First-principles data

compound	space group	functional	result
tetragonal AlSc3N4	No. 139	DFT (PBEsol)	arithmetic mean of the Voigt and Reuss shear moduli 165.1 GPa; aggregate Young's modulus Y (VRH) 395.7 GPa; elastic stiffness coefficient c11 406.4 GPa; elastic stiffness coefficient c12 111.5 GPa; elastic stiffness coefficient c13 125.9 GPa
La3Zn3SbSi2O14	P321	HSE06 hybrid DFT	theoretical E_gap 5.3 eV